Simulation summary

Ba₂LaGaS₅ [Cmc2₁]
functional: r²SCAN+rVV10
magnitude of C_Q(Ga): 25.8 MHz
highest zero-field quadrupole resonance frequency of the Ga nuclei: 12.9 MHz

LiAg2AsO4 [I-4]
functional: r²SCAN
magnitude of C_Q(As): 1.96 MHz
highest zero-field quadrupole resonance frequency of the As nuclei: 0.978 MHz
zz component of the O electric-field-gradient tensor in its principal axis system: 11.7 ×10²¹ V/m²
O-site field-gradient asymmetry parameter: 0.08
magnitude of C_Q(O): 7.27 MHz
highest zero-field quadrupole resonance frequency of the O nuclei: 2.18 MHz

CuAg2ZnGa [Imm2]
functional: r²SCAN
magnitude of C_Q(Zn): 17.8 MHz
highest zero-field quadrupole resonance frequency of the Zn nuclei: 5.24 MHz
zz component of the Ga electric-field-gradient tensor in its principal axis system: 7.29 ×10²¹ V/m²
Ga-site field-gradient asymmetry parameter: 0.49
magnitude of C_Q(Ga): 30.1 MHz
highest zero-field quadrupole resonance frequency of the Ga nuclei: 15.7 MHz

Li2AgBr2Cl [Cmc21]
functional: r²SCAN+rVV10
magnitude of C_Q(Cl): 6.25 MHz
highest zero-field quadrupole resonance frequency of the Cl nuclei: 3.48 MHz

TiMoRh6 [P4/mmm]
functional: r²SCAN
magnitude of C_Q(Mo): 0.288 MHz
highest zero-field quadrupole resonance frequency of the Mo nuclei: 0.087 MHz

CuScSnTe3 [P21/m]
functional: r²SCAN+rVV10
magnitude of C_Q(Sc): 5.88 MHz
highest zero-field quadrupole resonance frequency of the Sc nuclei: 1.26 MHz
zz component of the Sn electric-field-gradient tensor in its principal axis system: -5.04 ×10²¹ V/m²
Sn-site field-gradient asymmetry parameter: 0.42

CuGe₂SiP₄ [I4̄2m]
functional: r²SCAN
magnitude of C_Q(Ge): 3.80 MHz
highest zero-field quadrupole resonance frequency of the Ge nuclei: 0.634 MHz
zz component of the Si electric-field-gradient tensor in its principal axis system: 0.36 ×10²¹ V/m²
Si-site field-gradient asymmetry parameter: 0.00
zz component of the P electric-field-gradient tensor in its principal axis system: -6.53 ×10²¹ V/m²
P-site field-gradient asymmetry parameter: 0.24

AcFeHfO₅ [C2/c]
functional: r²SCAN+U
magnitude of C_Q(Hf): 2254 MHz
highest zero-field quadrupole resonance frequency of the Hf nuclei: 477 MHz